DFT results

Calculations on YSc2In [Immm] with r2SCAN meta-GGA yield a unit cell volume (8 atoms) of 207.3 Å³ and a volume per atom of 25.91 Å³.
Calculations on BaSr [Pm-3m] with DFT (PBE) yield a unit cell volume of 117.7 Å³, a number of formula units Z of 1 and a volume per atom of 58.84 Å³.
With DFT-LDA, we obtain for Rb2CsTeH [P4/mmm] a unit cell volume of 167.5 Å³ and a number of formula units Z of 1.
With r2SCAN meta-GGA, we obtain for LaTa2O5N [P1] a unit cell volume of 472.0 Å³, a number of formula units Z of 4 and a volume per atom of 13.11 Å³.
Calculations on TaFeSi [Pnma] with DFT (PBEsol) yield a unit cell volume of 156.5 Å³ and a number of formula units Z of 4.
Calculations on rutile HfO2 with r²SCAN+U yield a unit cell volume (6 atoms) of 75.36 Å³.
With r2SCAN meta-GGA, we obtain for MoCoB [Pnma] a unit cell volume of 120.7 Å³, a number of formula units Z of 4 and a volume per atom of 10.06 Å³.
Calculations on Mg2NbN3 [Cmcm] with r2SCAN meta-GGA yield a unit cell volume (24 atoms) of 294.0 Å³ and a volume per atom of 12.25 Å³.
Calculations on KNaCaCuO2 [I-4m2] with r2SCAN meta-GGA yield a unit cell volume (Z = 2) of 202.8 Å³ and a volume per atom of 16.90 Å³.
With rev-vdW-DF2, we obtain for PdNb2S6 [C2/m] a unit cell volume (18 atoms) of 346.7 Å³.
With DFT (PBEsol), we obtain for rock-salt NaH a unit cell volume of 109.1 Å³ and a number of atoms in the cell of 8.
With r2SCAN meta-GGA, we obtain for La2PdIrIn4 [Amm2] a unit cell volume of 377.4 Å³ and a number of formula units Z of 2.
Calculations on YPd2Bi [P4/mmm] with r2SCAN meta-GGA yield a unit cell volume of 85.18 Å³, a number of formula units Z of 1 and a volume per atom of 21.30 Å³.
With r2SCAN meta-GGA, we obtain for epsilon-Cu3Sb a unit cell volume (8 atoms) of 116.8 Å³.
Calculations on Sc2FeGa4Sn2 [I4/mmm] with DFT (PBEsol) yield a unit cell volume (18 atoms) of 333.5 Å³.
With DFT-LDA, we obtain for In2NP [R3m] a unit cell volume (hexagonal axes) of 237.5 Å³ and a number of formula units Z of 3.
Calculations on ordered Sn0.25Ge1.75C [P3m1] with HSE06 hybrid DFT yield a unit cell volume (12 atoms) of 190.2 Å³ and a volume per atom of 15.85 Å³.
With RPBE, we obtain for LiPdO6Cl [P312] a unit cell volume of 102.9 Å³ and a number of atoms in the cell of 9.
Calculations on MgSi2O5 [Cmcm] with DFT (PBEsol) yield a unit cell volume of 304.0 Å³ and a number of atoms in the cell of 32.
With r²SCAN+rVV10, we obtain for C14H16Cu2N8S4 [P-1] a unit cell volume of 469.3 Å³ and a number of formula units Z of 1.
With PET-OMat-S (machine-learned potential), we obtain for WTeO6 [P21] a unit cell volume of 217.5 Å³ and a number of formula units Z of 2.
Calculations on HfRu5Si4 [P4/mmm] with DFT-LDA yield a unit cell volume of 129.0 Å³, a number of formula units Z of 1 and a volume per atom of 12.90 Å³.
With DFT (PBE), we obtain for cubic Rb2Se a unit cell volume of 535.0 Å³ and a number of formula units Z of 4.
With r²SCAN+U, we obtain for FeVMoO7 [Pmn21] a unit cell volume (Z = 2) of 358.2 Å³.
Calculations on GaAl2P3 [Cc] with DFT (PBEsol) yield a unit cell volume of 488.4 Å³, a number of formula units Z of 4 and a volume per atom of 20.35 Å³.
With r²SCAN+rVV10, we obtain for Cs4SbBr [C2/c] a unit cell volume (24 atoms) of 1229 Å³.
With r²SCAN+U+rVV10, we obtain for Fe2(C2O4)(HPO4)2·2H2O [P-1] a unit cell volume (26 atoms) of 263.4 Å³ and a volume per atom of 10.13 Å³.
Calculations on NaCa6GdF16 [P-6m2] with r²SCAN0 yield a unit cell volume (24 atoms) of 288.2 Å³.
Calculations on Fe3MoO6 [R3] with r²SCAN+U yield a unit cell volume (hexagonal axes, 30 atoms) of 318.6 Å³.
Calculations on HfTiAsSb [P63mc] with HSE06 hybrid DFT yield a unit cell volume (8 atoms) of 168.0 Å³.
Calculations on ZnHgSSe [R3m] with DFT (PBEsol) yield a unit cell volume (hexagonal axes) of 286.3 Å³, a number of formula units Z of 3 and a volume per atom of 23.86 Å³.
Calculations on SrAl2Te4 [I422] with PET-OMAD-S (machine-learned potential) yield a unit cell volume of 446.8 Å³ and a number of formula units Z of 2.